Simulation summary

## Ag2GeTe2Se (space group Cmc21)
r2SCAN and r2SCAN+rVV10 results
total (electronic + ionic) dielectric constant: 15.9

## Mg4B6O13 (space group I-43m)
r²SCAN results
total (electronic + ionic) dielectric constant: 6.8

## Ba2AuO2I (space group R-3m)
PBEsol results
total (electronic + ionic) dielectric constant: 9.1

## SrBi2ZrO6 (space group R-3)
PBEsol results
total (electronic + ionic) dielectric constant: 40.8

## ordered Hg0.2Zn0.8Te (space group I-4)
r²SCAN results
remark: doubtful
total (electronic + ionic) dielectric constant: 12.4

## SrPb2Te3 (space group P-3m1)
PBEsol results
remark: doubtful
total (electronic + ionic) dielectric constant: 45.3

## NaGaO2 (space group I-42d), -1% (100) biaxial strain
PBEsol results
total (electronic + ionic) dielectric constant: 7.5

## BaCu2V2O8 (space group I-42d)
r2SCAN and HSE06 results
total (electronic + ionic) dielectric constant: 12.1